DFT results

| Formula | Symmetry | Case | Method | Result |
|---|---|---|---|---|
| HgZn3O4 | Pmn21 | at 300 K | DFT (r2SCAN) | frequency below which heat is carried (50%) 44 cm-1; frequency below which heat is carried (90%) 173 cm-1 |
| Ta2VO6 | P42/mnm | at 600 K | r²SCAN+U | frequency below which heat is carried (50%) 82 cm-1; frequency below which heat is carried (90%) 284 cm-1 |
| NiCaGe2O6 | No. 15 | 300 K | r²SCAN+U | frequency below which heat is carried (50%) 70 cm-1; frequency below which heat is carried (90%) 200 cm-1 |
| Al2SrSiO3N2 | No. 19 | 600 K | DFT (r2SCAN) | frequency below which heat is carried (50%) 113 cm-1; frequency below which heat is carried (90%) 579 cm-1 |
| O3-RhNaO2 | - | 600 K | DFT (r2SCAN) | frequency below which heat is carried (50%) 135 cm-1; frequency below which heat is carried (90%) 217 cm-1 |
| barium zincate (BaZnO2) | No. 62 | 300 K | DFT (r2SCAN) | frequency below which heat is carried (50%) 50 cm-1; frequency below which heat is carried (90%) 117 cm-1 |
| NaLa2C3O9F | No. 187 | 300 K | DFT (r2SCAN) | frequency below which heat is carried (90%) 181 cm-1 |
| Ba2CaP2 | P21/c | at 600 K | r²SCAN+rVV10 | frequency below which heat is carried (50%) 30 cm-1; frequency below which heat is carried (90%) 174 cm-1 |
| CrY2SbO7 | No. 74 | 300 K | r²SCAN+U | frequency below which heat is carried (50%) 74 cm-1; frequency below which heat is carried (90%) 229 cm-1 |
| CaP2S6 | C2/c | at 600 K | DFT (r2SCAN) | frequency below which heat is carried (50%) 50 cm-1; frequency below which heat is carried (90%) 451 cm-1 |
| LiH2PO3 | Pna21 | at 300 K | DFT (r2SCAN) | frequency below which heat is carried (90%) 164 cm-1 |
| AgNiAuO4 | Imma | at 300 K | r²SCAN+U | frequency below which heat is carried (50%) 41 cm-1; frequency below which heat is carried (90%) 184 cm-1 |
| Ca2BN2F | No. 62 | 300 K | DFT (r2SCAN) | frequency below which heat is carried (50%) 84 cm-1; frequency below which heat is carried (90%) 197 cm-1 |
| Bi2Sr3Ba3N2 | No. 194 | 300 K | r²SCAN+rVV10 | frequency below which heat is carried (50%) 41 cm-1; frequency below which heat is carried (90%) 240 cm-1 |
| Zn2TeSe | No. 115 | 600 K | r²SCAN+rVV10 | frequency below which heat is carried (50%) 39 cm-1; frequency below which heat is carried (90%) 90 cm-1 |
| Ca5V3O13 | P63/m | at 300 K | DFT (r2SCAN) | frequency below which heat is carried (50%) 62 cm-1; frequency below which heat is carried (90%) 229 cm-1 |
| terbium disulfide (TbS2) | No. 14 | 300 K | DFT (r2SCAN) | frequency below which heat is carried (50%) 51 cm-1; frequency below which heat is carried (90%) 133 cm-1 |
| PdMgLa2O6 | No. 148 | 300 K | DFT (r2SCAN) | frequency below which heat is carried (50%) 102 cm-1; frequency below which heat is carried (90%) 462 cm-1 |
| Ti4FeMgO10 | No. 38 | 300 K | r²SCAN+U | frequency below which heat is carried (50%) 72 cm-1; frequency below which heat is carried (90%) 233 cm-1 |
| Ge3Te2Se | No. 156 | 600 K | r²SCAN+rVV10 | frequency below which heat is carried (50%) 50 cm-1; frequency below which heat is carried (90%) 112 cm-1 |
| CrSnIrO6 | P42nm | at 600 K | r²SCAN+U | frequency below which heat is carried (50%) 80 cm-1; frequency below which heat is carried (90%) 168 cm-1 |
| cubic cobalt(II,III) oxide | - | 600 K | r²SCAN+U | frequency below which heat is carried (50%) 108 cm-1; frequency below which heat is carried (90%) 281 cm-1 |
| WMnSr2O6 | No. 14 | 300 K | r²SCAN+U | frequency below which heat is carried (50%) 56 cm-1; frequency below which heat is carried (90%) 240 cm-1 |
| CaBa4Te5 | No. 166 | 600 K | r²SCAN+rVV10 | frequency below which heat is carried (50%) 46 cm-1; frequency below which heat is carried (90%) 84 cm-1 |
| ZnBeTe2 | I-42d | at 600 K | r²SCAN+rVV10 | frequency below which heat is carried (50%) 38 cm-1; frequency below which heat is carried (90%) 99 cm-1 |
| Tb3WO9B | No. 173 | 600 K | DFT (r2SCAN) | frequency below which heat is carried (50%) 48 cm-1; frequency below which heat is carried (90%) 216 cm-1 |
| B2 NiAl | Pm-3m | at 600 K | DFT (r2SCAN) | frequency below which heat is carried (50%) 105 cm-1; frequency below which heat is carried (90%) 174 cm-1 |
| Sc4GeTe4 | C2/m | at 600 K | r²SCAN+rVV10 | frequency below which heat is carried (50%) 44 cm-1; frequency below which heat is carried (90%) 101 cm-1 |
| Au2BaP4 | No. 70 | 300 K | DFT (r2SCAN) | frequency below which heat is carried (50%) 104 cm-1; frequency below which heat is carried (90%) 230 cm-1 |
| VPbO3Cl | No. 62 | 300 K | r²SCAN+rVV10 | frequency below which heat is carried (50%) 234 cm-1; frequency below which heat is carried (90%) 477 cm-1 |
| scheelite-type hafnium silicate | No. 88 | 300 K | DFT (r2SCAN) | frequency below which heat is carried (50%) 76 cm-1; frequency below which heat is carried (90%) 306 cm-1 |
| SrMo2O12As2 | No. 14 | 600 K | DFT (r2SCAN) | frequency below which heat is carried (50%) 63 cm-1; frequency below which heat is carried (90%) 350 cm-1 |